Computed values

* Nb-Au compound Nb₄Au [Fmmm]: HSE06 hybrid DFT cell volume V (20 atoms) 352.1 Å³
* ferroelectric LiTaO3 [R3c]: SevenNet-l3i5+D3(BJ) (machine-learned potential) cell volume V (hexagonal axes, 30 atoms) 318.7 Å³
* cesium thallium tantalum selenide CsTl₂TaSe₄ [I4̄2m]: PET-OMat-S (machine-learned potential) cell volume V 584.0 Å³, number of atoms in the cell 16
* strontium magnesium niobium oxide Sr₃MgNb₂O₉ [P3̄m1]: r2SCAN meta-GGA cell volume V (Z = 1) 192.8 Å³, volume per atom 12.85 Å³
* potassium technetium oxide K₃TcO₄ [Pmn2₁]: r2SCAN meta-GGA cell volume V (Z = 2) 308.0 Å³
* ordered Hf₀.₅Ti₀.₅O₂ [P4̄2₁m]: AM05 cell volume V (12 atoms) 136.4 Å³
* NaYTeSe [P21/m]: HSE06 hybrid DFT cell volume V (Z = 2) 228.3 Å³, volume per atom 28.54 Å³
* RuCu5 [Cmmm]: r2SCAN meta-GGA cell volume V 142.9 Å³, number of atoms in the cell 12, volume per atom 11.91 Å³